First-principles data

| crystal | space group | case | method | remark | result |
|---|---|---|---|---|---|
| PuAl₂ | Fd3̄m, cubic | - | LDA | not the ground state | softest optical mode frequency at q = 0 (negative if unstable) 53.81 cm⁻¹ |
| Cu2AgZn | P4mm | - | PET-MAD-S 1.6 (machine-learned potential) | - | softest optical mode frequency at q = 0 (negative if unstable) 95.48 cm⁻¹ |
| LaPdGa₂Al₄ | P4/mmm, tetragonal | - | PBEsol | - | softest optical mode frequency at q = 0 (negative if unstable) 86.14 cm⁻¹; ab-plane electron-phonon resistivity at 300 K 14.09 μΩ cm; c-axis electron-phonon resistivity at 300 K 26.64 μΩ cm; electron-phonon coupling parameter 0.269; electronic mean free path at T = 300 K 15.06 nm |
| epsilon-InSe | P-6m2 | +0.5% uniaxial strain along [11-20] | r2SCAN+D3(BJ) | - | softest optical mode frequency at q = 0 (negative if unstable) 17.42 cm⁻¹ |
| K4AuHCl2 | P2/m | - | r2SCAN | - | softest optical mode frequency at q = 0 (negative if unstable) 40.13 cm⁻¹ |
| Sc2Fe3Cu | P63/mmc | - | PBEsol | - | softest optical mode frequency at q = 0 (negative if unstable) 111.8 cm⁻¹ |
| K₂GaYO₄ | P2/m, monoclinic | - | HISS+SOC | - | softest optical mode frequency at q = 0 (negative if unstable) -63.86 cm⁻¹ |
| HfMoTi₂N₄ | Pmmm, orthorhombic | - | PET-MAD-S 1.6 (machine-learned potential) | - | softest optical mode frequency at q = 0 (negative if unstable) -289.8 cm⁻¹ |
| BaSrB₂O₅ | P1, triclinic | - | MACE-MPA-0 (machine-learned potential) | - | softest optical mode frequency at q = 0 (negative if unstable) 88.51 cm⁻¹ |
| Rb₂SiCl₆ | Fm3̄m, cubic | - | r2SCAN | - | softest optical mode frequency at q = 0 (negative if unstable) 59.51 cm⁻¹; lattice thermal conductivity at 300 K, averaged over x, y and z 0.959 W/(m K); κl,avg (300 K, no isotope scattering) 0.979 W/(m K) |
| ordered LaP₀.₅Sb₀.₅ | P4/mmm, tetragonal | - | PET-OMat-S (machine-learned potential) | - | softest optical mode frequency at q = 0 (negative if unstable) 55.65 cm⁻¹ |
| Ag₂CdVTe₄ | I4̄2m, tetragonal | uniaxial strain ε = -1.5% along [001] | PBEsol | - | softest optical mode frequency at q = 0 (negative if unstable) 29.29 cm⁻¹ |